Simulation summary

RuO2 (101) covered by La2Si2O7 (001) by r²SCAN+rVV10 (remark: an idealized interface; this method failed its lab check) → inverse interface capacitance with frozen ions 6.3 m²/F, added equivalent oxide thickness with frozen ions 2.2 Å
a-PbBiGaOx (Pb:Bi:Ga = 40:35:25) by r²SCAN+rVV10 (remark: a learned potential made the glass) → electronic dielectric constant 4.84, static dielectric constant 21.7
In2TeO6 (P321) by r²SCAN shifted to the HSE06 gap → refractive index at long wavelengths 1.94, electronic permittivity 3.75, refractive index at 589 nm 1.98, birefringence at long wavelengths 0.028, birefringence at 589 nm 0.026, Abbe number 30
GeSi8C (R3m) by DFT (LDA) (remark: doubtful) → density of states within about 0.2 eV of the Fermi level 0.073 states/eV per atom
Au2MnLi (Fm-3m), spin arrangement: tetrahedral by DFT-PBEsol → largest spin moment on one atom 3.837 μB, density of states within about 0.4 eV of the Fermi level 0.473 states/eV per atom
Fe6VGe (P4/mmm) by DFT (r2SCAN) → mean interband ε2 from 800 to 2500 nm 43
In2ZnTeS3 (P1) by r²SCAN+rVV10 and r²SCAN (remark: signs depend on the cell's orientation) → piezoelectric stress coefficient (e11) -0.07 C/m², piezoelectric stress coefficient (e12) -0.05 C/m², piezoelectric stress coefficient (e13) -0.04 C/m², piezoelectric stress coefficient (e14) 0.17 C/m², piezoelectric stress coefficient (e15) -0.03 C/m², piezoelectric stress coefficient (e16) -0.01 C/m²
CuAg8In2 (C2/m) by DFT (r2SCAN) → states at the Fermi level per eV per atom of its element (Cu 3d) 0.084, states at the Fermi level per eV per atom of its element (Ag 4d) 0.044, states at the Fermi level per eV per atom of its element (In 5s) 0.11, states at the Fermi level per eV per atom of its element (In 5p) 0.50